First-principles data

crystal & space group & method & result \\
\hline
KVO3 & P4mm & r²SCAN+rVV10 & cell volume V (Z = 1) 64.40 Å³ \\
GeIn2S2Te2 & I-4m2 & DFT (PBEsol) & cell volume V 362.6 Å³; number of formula units Z 2 \\
Nb$_3$VCo$_2$Si$_4$ & C2 & PET-OMat-S (machine-learned potential) & cell volume V (Z = 2) 278.3 Å³ \\
PdThTe2 & P3m1 & r²SCAN+rVV10 & cell volume V (Z = 1) 129.2 Å³; volume per atom 32.29 Å³ \\